Formula & Space group & Case & Method & Longitudinal (P-wave) modulus fed into AMSET [GPa] \\
\hline
AuCdCuSiTe$_4$ & I$\bar{4}$ & temperature: 600, bands: hse06, carriers: electrons, doping: 19 & strained cells' stresses (r2SCAN+rVV10) & 83 \\
RhIrS3 & Pca21 & temperature: 600, bands: hse06, carriers: electrons, doping: 19 & strained cells' stresses (r2SCAN+rVV10) & 312 \\